TiPt2O6 (Pnma); r2SCAN+U; lattice thermal conductivity along the a axis at 300 K from the Boltzmann transport equation with r2SCAN+U 18.48 W/m·K; r2SCAN+U phonon thermal conductivity in the b direction at 300 K from the Boltzmann transport equation 38.39 W/m·K; lattice thermal conductivity along the c axis at 300 K (BTE, r2SCAN+U) 15.44 W/m·K; largest eigenvalue of κ_lat (r2SCAN+U, phonon BTE, T = 300 K) 38.39 W/m·K; Λ_50 (r2SCAN+U phonon BTE, 300 K) 130.2 nm; orientation-averaged κ_ph at 300 K with all elements monoisotopic (Boltzmann transport, r2SCAN with a Hubbard U correction) 24.28 W/m·K
Li2TiV2O6 (C2/m); r2SCAN+U (remark: without scattering by spins); lattice thermal conductivity along the a axis at 300 K from the Boltzmann transport equation with r2SCAN+U 9.69 W/m·K; r2SCAN+U phonon thermal conductivity in the b direction at 300 K from the Boltzmann transport equation 4.42 W/m·K; lattice thermal conductivity along the c axis at 300 K (BTE, r2SCAN+U) 5.05 W/m·K; largest eigenvalue of κ_lat (r2SCAN+U, phonon BTE, T = 300 K) 9.70 W/m·K; orientation-averaged κ_ph at 300 K with all elements monoisotopic (Boltzmann transport, r2SCAN with a Hubbard U correction) 6.82 W/m·K
LiNbO3-type nickel(II) titanate; r2SCAN+U (remark: without scattering by spins); lattice thermal conductivity along the a axis at 300 K from the Boltzmann transport equation with r2SCAN+U 13.29 W/m·K; r2SCAN+U phonon thermal conductivity in the b direction at 300 K from the Boltzmann transport equation 13.29 W/m·K; lattice thermal conductivity along the c axis at 300 K (BTE, r2SCAN+U) 13.39 W/m·K; largest eigenvalue of κ_lat (r2SCAN+U, phonon BTE, T = 300 K) 13.39 W/m·K; orientation-averaged κ_ph at 300 K with all elements monoisotopic (Boltzmann transport, r2SCAN with a Hubbard U correction) 13.49 W/m·K